| crystal | space group | theory | result |
|---|---|---|---|
| calcium tetraboride | Pnma | MACE-MPA-0 (machine-learned potential) | unit cell volume 195.4 Å³; number of formula units Z 4; volume per atom 9.768 Å³ |
| VMn2Ge | F-43m | DFT-r2SCAN | unit cell volume 229.4 Å³; number of formula units Z 4 |
| GaCa | Cmcm | r²SCAN+rVV10 | unit cell volume (8 atoms) 203.0 Å³; volume per atom 25.37 Å³ |
| AuCo4Ti | F-43m | EAM (force field) | unit cell volume (24 atoms) 316.3 Å³; volume per atom 13.18 Å³ |
| NiTaTiGe5 | P4/mmm | HSE12 | unit cell volume 122.7 Å³; number of atoms in the cell 8; volume per atom 15.34 Å³ |
| alumotantite (aluminum tantalate) | - | DFT-PBEsol | unit cell volume 241.0 Å³; number of formula units Z 4 |
| CuScGe | P-62m | PET-OMAD-S (machine-learned potential) | unit cell volume 141.2 Å³; number of atoms in the cell 9 |
| ordered Hf0.25Zr0.75Si2 | Amm2 | DFT-r2SCAN | unit cell volume (24 atoms) 398.5 Å³ |
| iron palladium | P63/mmc | MEAM (force field) | unit cell volume (Z = 2) 54.63 Å³ |
| AlTaHfC | P-3m1 | PET-OMat-S (machine-learned potential) | unit cell volume (8 atoms) 124.6 Å³; volume per atom 15.57 Å³ |
| CsCdI3 | P63/mmc | DFT-PBE | unit cell volume 458.4 Å³; number of atoms in the cell 10 |
| MnThPO | P4/nmm | r²SCAN+rVV10 | unit cell volume (Z = 2) 129.1 Å³ |
| Fe7Ti | Im-3m | DFT-r2SCAN | unit cell volume (16 atoms) 192.2 Å³ |
| A-type Pr2O3 | P-3m1 | optB88-vdW | unit cell volume 80.05 Å³; number of atoms in the cell 5 |
| Hf3InB | Pm-3m | r²SCAN+SOC | unit cell volume (Z = 1) 95.89 Å³ |
| Ni2Au | Immm | EAM (force field) | unit cell volume 77.91 Å³; number of formula units Z 2; volume per atom 12.99 Å³ |
| Ca2In2O5 | I-42m | DFT-PBEsol | unit cell volume (18 atoms) 261.5 Å³; volume per atom 14.53 Å³ |
| PtSr2As2 | C2/m | DFT-r2SCAN | unit cell volume 517.2 Å³; number of atoms in the cell 20; volume per atom 25.86 Å³ |
| NiPbIO6 | P312 | DFT-HSE06 | unit cell volume 122.6 Å³; number of formula units Z 1 |
| CaNi4O8 | P63/mmc | r²SCAN+U+rVV10 | unit cell volume (52 atoms) 612.6 Å³ |
| InScY | P63/mmc | DFT-r2SCAN | unit cell volume (6 atoms) 154.6 Å³; volume per atom 25.77 Å³ |
| Ru2NbMo | I4/mmm | DFT-r2SCAN | unit cell volume (Z = 2) 122.2 Å³ |
| orthorhombic tridymite (SiO2) | C2221 | BKS (force field) | unit cell volume (24 atoms) 355.5 Å³ |
| InCd2Fe2Nd12 | I4/mmm | DFT-PBE | unit cell volume (34 atoms) 1019 Å³ |